{"compound": "monoclinic Sr₃P₁₄", "space_group": "P2₁/c", "system": "temperature: 600, bands: hse06, doping: 19", "method": "Boltzmann transport at a constant relaxation time (r2SCAN's bands fitted to HSE06's, with spin-orbit coupling)", "thermopower at 600 K for 10¹⁹ cm⁻³ hole doping within the constant scattering time approximation [μV/K]": 555, "hole inertial (conductivity) effective mass at 600 K for p = 10¹⁹ cm⁻³ [mₑ]": 3.41, "hole Fermi-surface complexity factor (carrier density 10¹⁹ cm⁻³, T = 600 K)": 1.1, "p-type PF_max (600 K, τ = 10 fs) [μW/(cm K²)]": 19.2, "maximum p-type power factor along the best axis at 600 K (τ = 10 fs) [μW/(cm K²)]": 21.9, "ratio of the maximum p-type power factor along the best axis to the worst-axis power factor at the same carrier concentration and 600 K": 1.4}